Calculations on LaCuSeS (P2_1/c) (at 300 K) with r2SCAN meta-GGA yield a frequency below which heat is carried in 100 nm grains (50%) of 41 cm-1 and a frequency below which heat is carried in 100 nm grains (90%) of 164 cm-1. With r2SCAN meta-GGA, we obtain for Al2MoO6 (P4_2/mnm) (at 600 K) a frequency below which heat is carried in 100 nm grains (50%) of 130 cm-1 and a frequency below which heat is carried in 100 nm grains (90%) of 356 cm-1. Calculations on Ba2PdZrO6 (Fm-3m) (at 600 K) with r2SCAN meta-GGA yield a frequency below which heat is carried in 100 nm grains (50%) of 102 cm-1 and a frequency below which heat is carried in 100 nm grains (90%) of 318 cm-1. Calculations on LiCdSb (F-43m) (at 300 K) with r²SCAN+rVV10 yield a frequency below which heat is carried in 100 nm grains (50%) of 45 cm-1 and a frequency below which heat is carried in 100 nm grains (90%) of 68 cm-1. With r2SCAN meta-GGA, we obtain for CaMg2F6 (C2/m) (at 600 K) a frequency below which heat is carried in 100 nm grains (50%) of 93 cm-1 and a frequency below which heat is carried in 100 nm grains (90%) of 355 cm-1. With r2SCAN meta-GGA, we obtain for SmMnSbO (P4/nmm) (at 300 K) a frequency below which heat is carried in 100 nm grains (50%) of 75 cm-1 and a frequency below which heat is carried in 100 nm grains (90%) of 348 cm-1. Calculations on Mg2ZnO3 (Cc) (at 600 K) with r2SCAN meta-GGA yield a frequency below which heat is carried in 100 nm grains (50%) of 101 cm-1 and a frequency below which heat is carried in 100 nm grains (90%) of 280 cm-1. With r²SCAN+U, we obtain for α-VO(TeO3) (P21/c) (at 600 K) a frequency below which heat is carried in 100 nm grains (50%) of 68 cm-1 and a frequency below which heat is carried in 100 nm grains (90%) of 243 cm-1. With r²SCAN+U, we obtain for CaNi2TeO6 (R3) (at 600 K) a frequency below which heat is carried in 100 nm grains (50%) of 79 cm-1 and a frequency below which heat is carried in 100 nm grains (90%) of 178 cm-1. Calculations on Lu2ZrO5 (Cmcm) (at 600 K) with r2SCAN meta-GGA yield a frequency below which heat is carried in 100 nm grains (50%) of 72 cm-1 and a frequency below which heat is carried in 100 nm grains (90%) of 295 cm-1. Calculations on Mn3TiO8 (P63mc) (at 300 K) with r²SCAN+U yield a frequency below which heat is carried in 100 nm grains (50%) of 111 cm-1 and a frequency below which heat is carried in 100 nm grains (90%) of 244 cm-1. With r2SCAN meta-GGA, we obtain for La2Cu2O5 (P42/m) (at 600 K) a frequency below which heat is carried in 100 nm grains (50%) of 65 cm-1 and a frequency below which heat is carried in 100 nm grains (90%) of 310 cm-1. Calculations on SrGaTaO5 (C2/c) (at 300 K) with r2SCAN meta-GGA yield a frequency below which heat is carried in 100 nm grains (50%) of 79 cm-1 and a frequency below which heat is carried in 100 nm grains (90%) of 326 cm-1. With r2SCAN meta-GGA, we obtain for Er3NiGaS7 (P6_3) (at 600 K) a frequency below which heat is carried in 100 nm grains (50%) of 39 cm-1 and a frequency below which heat is carried in 100 nm grains (90%) of 106 cm-1. With r²SCAN+U, we obtain for Ni2ZrSnO6 (R3) (at 600 K) a frequency below which heat is carried in 100 nm grains (50%) of 90 cm-1 and a frequency below which heat is carried in 100 nm grains (90%) of 221 cm-1. Calculations on NiAs-type MgSe (at 600 K) with r2SCAN meta-GGA yield a frequency below which heat is carried in 100 nm grains (50%) of 99 cm-1 and a frequency below which heat is carried in 100 nm grains (90%) of 194 cm-1. Calculations on matlockite-type SmOCl (at 600 K) with r2SCAN meta-GGA yield a frequency below which heat is carried in 100 nm grains (50%) of 99 cm-1 and a frequency below which heat is carried in 100 nm grains (90%) of 428 cm-1. With r2SCAN meta-GGA, we obtain for GaVO4 (C2/m) (at 300 K) a frequency below which heat is carried in 100 nm grains (50%) of 121 cm-1 and a frequency below which heat is carried in 100 nm grains (90%) of 480 cm-1. Calculations on SrNi2TeO6 (R3) (at 300 K) with r²SCAN+U yield a frequency below which heat is carried in 100 nm grains (50%) of 67 cm-1 and a frequency below which heat is carried in 100 nm grains (90%) of 162 cm-1. With r2SCAN meta-GGA, we obtain for AgAl5S8 (F-43m) (at 600 K) a frequency below which heat is carried in 100 nm grains (50%) of 82 cm-1 and a frequency below which heat is carried in 100 nm grains (90%) of 243 cm-1. With r2SCAN meta-GGA, we obtain for Sc2Se2S (C2/m) (at 600 K) a frequency below which heat is carried in 100 nm grains (50%) of 64 cm-1 and a frequency below which heat is carried in 100 nm grains (90%) of 167 cm-1. With r2SCAN meta-GGA, we obtain for Mn2TiSe4 (Cm) (at 300 K) a frequency below which heat is carried in 100 nm grains (50%) of 53 cm-1 and a frequency below which heat is carried in 100 nm grains (90%) of 122 cm-1. With r²SCAN+U, we obtain for AgZnNi2F8 (C2/m) (at 600 K) a frequency below which heat is carried in 100 nm grains (50%) of 79 cm-1 and a frequency below which heat is carried in 100 nm grains (90%) of 220 cm-1. With r2SCAN meta-GGA, we obtain for Na5Er4Si4O16F (I-4) (at 300 K) a frequency below which heat is carried in 100 nm grains (50%) of 56 cm-1 and a frequency below which heat is carried in 100 nm grains (90%) of 227 cm-1. With r2SCAN meta-GGA, we obtain for Ca2GaTaO6 (P2_1/c) (at 300 K) a frequency below which heat is carried in 100 nm grains (50%) of 89 cm-1 and a frequency below which heat is carried in 100 nm grains (90%) of 311 cm-1. With r²SCAN+rVV10, we obtain for CdIn4Sb4Se (R3m) (at 600 K) a frequency below which heat is carried in 100 nm grains (50%) of 37 cm-1 and a frequency below which heat is carried in 100 nm grains (90%) of 88 cm-1. With r2SCAN meta-GGA, we obtain for Sr2InRuO6 (P2_1/c) (at 600 K) a frequency below which heat is carried in 100 nm grains (50%) of 67 cm-1 and a frequency below which heat is carried in 100 nm grains (90%) of 349 cm-1. With r²SCAN+U, we obtain for Mg3FeSi2O8 (Pmc2_1) (at 600 K) a frequency below which heat is carried in 100 nm grains (50%) of 108 cm-1 and a frequency below which heat is carried in 100 nm grains (90%) of 331 cm-1. With r2SCAN meta-GGA, we obtain for Na8TiAs4 (Fd-3m) (at 300 K) a frequency below which heat is carried in 100 nm grains (50%) of 44 cm-1 and a frequency below which heat is carried in 100 nm grains (90%) of 123 cm-1. Calculations on CuInAl4Se8 (C2) (at 300 K) with r2SCAN meta-GGA yield a frequency below which heat is carried in 100 nm grains (50%) of 42 cm-1 and a frequency below which heat is carried in 100 nm grains (90%) of 82 cm-1. Calculations on CeBS3 (Pna2_1) (at 600 K) with r2SCAN meta-GGA yield a frequency below which heat is carried in 100 nm grains (50%) of 42 cm-1 and a frequency below which heat is carried in 100 nm grains (90%) of 116 cm-1. Calculations on double perovskite Sr2YBiO6 (at 300 K) with r2SCAN meta-GGA yield a frequency below which heat is carried in 100 nm grains (50%) of 64 cm-1 and a frequency below which heat is carried in 100 nm grains (90%) of 191 cm-1.